DFT results

At the r2SCAN+U level, Mn3Al8O18 (space group R-3, No. 148) shows a unit cell volume (hexagonal axes) of 755.2 Å³ and a number of formula units Z of 3.
According to LAK, CaAl4 (space group I4/mmm, No. 139) has a unit cell volume of 208.7 Å³, a number of formula units Z of 2 and a volume per atom of 20.87 Å³.
At the r2SCAN level, Y2HfRh5B2 (space group P4/mbm, No. 127) shows a unit cell volume (Z = 2) of 298.6 Å³ and a volume per atom of 14.93 Å³.
At the r2SCAN level, Ca16Ir (space group Im-3m, No. 229) shows a unit cell volume of 1397 Å³ and a number of formula units Z of 2.
According to MACE-MPA-0 (machine-learned potential), Sc2SiGe (space group Pm, No. 6) has a volume of the unit cell of 74.52 Å³ and a number of formula units Z of 1.
According to r2SCAN+SOC, gallium bismuthide (space group Pm-3m, No. 221) has a unit-cell volume of 52.00 Å³ and a number of formula units Z of 1.
At the HSE06+D3 level, SiF4 (space group C2/c) shows a unit-cell volume of 302.0 Å³ and a number of formula units Z of 4.
According to PBEsol, Zr3CuAu3Pb2 (space group P-62m) has a unit cell volume of 176.5 Å³ and a number of atoms in the cell of 9.
At the r2SCAN level, In2Al2AsSb3 (space group P3m1, No. 156) shows a cell volume of 244.3 Å³ and a number of formula units Z of 1.
According to HSE06, praseodymium chromite (space group R-3c, No. 167) has a unit cell volume (hexagonal axes) of 342.3 Å³ and a number of formula units Z of 6.
According to HSEsol, BaCu2 (space group Cmmm, No. 65) has a cell volume (Z = 2) of 146.4 Å³.
At the r2SCAN level, Hf2IrGa2 (space group P4/mnc, No. 128) shows a unit-cell volume of 341.6 Å³ and a number of atoms in the cell of 20.
At the r2SCAN+U level, CrWOF4 (space group P-1, No. 2) shows a conventional cell volume (Z = 2) of 169.3 Å³.
According to r2SCAN, Na2K3Br5 (space group C2/m, No. 12) has a volume of the unit cell of 641.1 Å³ and a number of formula units Z of 2.
According to PET-MAD-S 1.6 (machine-learned potential), Ga5N2P3 (space group R3m) has a volume of the unit cell (hexagonal axes, Z = 3) of 493.9 Å³ and a volume per atom of 16.46 Å³.
At the r2SCAN level, Ba2Pt2Al3 (space group C2/m, No. 12) shows a unit cell volume of 337.0 Å³ and a number of formula units Z of 2.